Calculated properties

r2SCAN with HSE06 band edges gives Ca vacancy in Ca3WO6 [R-3] (in the growth that favours it most) an E$_{form}$ at the VBM (q = +3) of 0.70 eV, an E$_{form}$ at the VBM (q = +1) of 2.31 eV, an E$_{form}$ at the VBM (q = -1) of 4.93 eV and an E$_{form}$ at the VBM (q = -2) of 6.87 eV.

DFT (r2SCAN) predicts that Cu$_3$(PO$_4$)$_2$ [#146] has a m$_e$* (DOS) of 20 m₀, a conduction-band effective DOS at 300 K of 2.2e+21 cm⁻³, an energy of the next same-spin conduction band above the lowest conduction band of 0.01 eV, a hole eff. mass of 3.7 m₀, a hole density-of-states effective mass of 4.4 m₀ and a valence band effective density of states N$_v$ at 300 K of 2.3e+20 cm⁻³.

r2SCAN+rVV10 predicts that C$_{20}$H$_{11}$Br$_2$NO$_2$ [#2] has a ΔE$_{hull}$ of 290 meV per atom, a cohesive energy (E$_{coh}$) of 5.40 eV per atom and a density of 1.91 g/cm^3.

DFT (PBEsol) gives CsNa2InCl6 [R3] an elastic modulus C$_{33}$ of 27.15 GPa, an elastic modulus C$_{44}$ of 5.85 GPa, a Poisson's ratio (Voigt–Reuss–Hill average) of 0.325, an isotropic aggregate V$_P$ of 2.824 km s⁻¹, an aggregate shear-wave velocity V$_S$ of 1.439 km s⁻¹ and a Debye temperature from elastic constants of 157.5 K.

DFT (r2SCAN) predicts that MoRu$_3$ [#194] has a density of 11.86 g/cm^3, a ΔE vs. competing phases of -20 meV per atom, a cohesive energy (E$_{coh}$) of 6.18 eV per atom and a density of states at the Fermi level of 0.98 per eV per atom.

r2SCAN + spin-orbit coupling predicts that SrTa2S6 [C2/m] has a r2SCAN+SOC band gap of 1.47 eV.

DFT (r2SCAN) gives BaSrC2O6 [Pm] (remark: doubtful) a hole effective mass (harmonic mean over directions) of 2.410 m₀.

r2SCAN+rVV10 and PBEsol+U predicts that Cs$_2$MnP$_2$Se$_6$ [#14] has a vibrational frequency with the highest IR intensity of 471 cm-1, an integrated intensity of the strongest infrared absorption band of 631 km/mol, a total infrared intensity of 1731 km/mol and a frequency of the highest polar LO mode of 491 cm-1.

rVV10 predicts that ZrHf2SSe5 [P3m1] has a wavenumber of the lowest-lying optical phonon at the Brillouin zone centre (negative if imaginary) of 18.38 cm-1.

DFT (r2SCAN) gives NbV$_2$W [#225] a mean Nb Bader volume of 15.8 Å^3, a mean V Bader volume of 11.4 Å^3 and a mean W Bader volume of 21.4 Å^3.

DFT (r2SCAN) gives NbPd$_4$Au$_3$ [#139] an elastic stiffness constant C$_{11}$ of 227 GPa, an elastic stiffness constant C$_{12}$ of 160 GPa, an elastic stiffness constant C$_{13}$ of 149 GPa, an elastic stiffness constant C$_{33}$ of 216 GPa, an elastic stiffness constant C$_{44}$ of 62.3 GPa and an elastic stiffness constant C$_{66}$ of 81.7 GPa.

DFT (r2SCAN) predicts that the (010) surface of Dy2Al3Si2 [C2/m] (ending in Dy2Al3Si2 over Dy2Al3Si2) has a γ$_{surf}$ of 1.4 J m⁻².

DFT (r2SCAN) gives ScHfCuZn [#99] an ε$_2$ at 0.5 eV excluding the intraband (Drude) term of 43, an ε$_2$ at 0.75 eV excluding the intraband (Drude) term of 32, an ε$_2$ at 1 eV excluding the intraband (Drude) term of 19, an ε$_2$ at 1.25 eV excluding the intraband (Drude) term of 21, an ε$_2$ at 1.5 eV excluding the intraband (Drude) term of 20 and an ε$_2$ at 2 eV excluding the intraband (Drude) term of 17.

DFT (r2SCAN) predicts that La$_4$Zn$_3$O$_9$ [#62] has a calculated minimum direct band gap of 2.27 eV.

DFT (r2SCAN) gives Cs$_4$TlNp$_3$O$_{12}$ [#229] a volume of 18 A^3/atom.

DFT (r2SCAN) gives Y$_2$IrPd$_3$Ga$_4$ [#115] an abs. cross section per particle volume (small sphere in water, 400–700 nm) of 26 μm²/μm³ and an abs. cross section per particle volume (small sphere in water, 700–1350 nm) of 5.3 μm²/μm³.

hybrid DFT (HSE06) gives the (001) surface plane of Ag$_5$(PO$_4$)Te [#129] (Te-terminated, with 4 Ag beneath, from the bulk band edges) a surface ionization energy of 5.5 eV.

r2SCAN+rVV10 gives TeSe [#139] a Re(ε) at 633 nm of -37 and an Im(ε) at 633 nm of 17.

DFT (r2SCAN) gives La2CuMnS5 [Cmc21] a main component V$_{zz}$ of the EFG tensor at Cu of 4.54 ×10²¹ V/m², a (V$_{xx}$ − V$_{yy}$)/V$_{zz}$ at the Cu site of 0.26, a size of the Cu NMR quadrupolar coupling C$_Q$ of 24.1 MHz, a frequency of the uppermost Cu NQR line of 12.2 MHz, a main component V$_{zz}$ of the EFG tensor at Mn of -1.29 ×10²¹ V/m² and a (V$_{xx}$ − V$_{yy}$)/V$_{zz}$ at the Mn site of 0.86.

DFT (PBEsol) predicts that K$_2$NaVO$_8$ [#121] (remark: doubtful) has a one-third of the trace of the high-frequency dielectric tensor of 3.035 and a directionally averaged long-wavelength refractive index of 1.742.

r2SCAN with HSE06 band edges predicts that the 3C-SiC(110)–ZrZn$_2$ interface (remark: this method failed its lab check) has an n-SBH of 0.58 eV and a p-SBH of 1.64 eV.

r2SCAN + spin-orbit coupling gives hole-type charge carriers in NaYGeO$_4$ [#62] an absolute Seebeck coefficient S(T = 300 K) at doping level N = 1e+18 cm⁻³ of 700 μV K⁻¹, an absolute Seebeck coefficient S(T = 300 K) at doping level N = 1e+19 cm⁻³ of 501 μV K⁻¹, an absolute Seebeck coefficient S(T = 300 K) at doping level N = 1e+20 cm⁻³ of 303 μV K⁻¹ and an absolute Seebeck coefficient S(T = 300 K) at doping level N = 1e+21 cm⁻³ of 113 μV K⁻¹.

r2SCAN+rVV10 gives Rb$_2$PbLa$_6$SnTe$_6$ [#225] a bulk elastic modulus of 46 GPa.

DFT (PBEsol) gives SiCN$_2$ [#31] (remark: without LO-TO splitting) a highest optical phonon frequency at Γ of 1159 cm-1.

BLYP+SOC gives Pb$_4$PtS$_4$Se [#166] a calculated E$_g$ of 0.0 eV.

hybrid DFT (HSE06) gives a $\mathrm{Al_{Ti}}$ center in TiSn$_3$O$_8$ [#71] (remark: further charges may be stable) a 0–0 transition energy for electron capture starting from charge state 0 of 3.29 eV, a structural relaxation energy after a defect of charge 0 captures an electron of 1.28 eV, an average phonon energy ⟨ħω⟩ for electron trapping at a defect of charge 0 of 54 meV, a lower-bound Huang-Rhys factor for capture of an electron by the defect with charge 0 of 23.6, a classical barrier for nonradiative electron capture in the 0 charge state of 0.78 eV and a PL band maximum ħω_max for radiative capture of a CBM electron in charge state 0 of 2.00 eV.

DFT (r2SCAN) gives Mg$_2$TaPd$_9$ [#123] an orbital-resolved DOS at E$_F$ for Ta 5d (eV⁻¹ per Ta atom) of 0.59 and an orbital-resolved DOS at E$_F$ for Pd 4d (eV⁻¹ per Pd atom) of 0.60.

DFT (r2SCAN) gives CaNbF$_7$ [#11] a main component V$_{zz}$ of the EFG tensor at Ca of -0.91 ×10²¹ V/m², a (V$_{xx}$ − V$_{yy}$)/V$_{zz}$ at the Ca site of 0.29, a size of the Ca NMR quadrupolar coupling C$_Q$ of 0.895 MHz, a frequency of the uppermost Ca NQR line of 0.190 MHz, a main component V$_{zz}$ of the EFG tensor at Nb of -3.36 ×10²¹ V/m² and a (V$_{xx}$ − V$_{yy}$)/V$_{zz}$ at the Nb site of 0.18.

r2SCAN+rVV10 gives AgB$_2$PO$_6$ [#15] a main component V$_{zz}$ of the EFG tensor at P of -6.09 ×10²¹ V/m² and a (V$_{xx}$ − V$_{yy}$)/V$_{zz}$ at the P site of 0.88.

r2SCAN+rVV10 gives Mg$_2$P$_2$Se$_6$ [#148] (at a temperature of 600 K) a median v$_g$ of heat-carrying phonons along the κ$_{max}$ direction of 2.1 km s⁻¹ and a median lifetime of heat-carrying phonons along the direction of highest thermal conductivity of 7.9 ps.

hybrid DFT (HSE06) predicts that LuCuAl4Ge2 [R-3m] has an electronic density of states near the Fermi level (within about 0.2 eV) of 0.130 states/eV per atom.

hybrid DFT (HSE06) gives ScTlGeCl$_6$ [#149] a volume of 31 A^3/atom.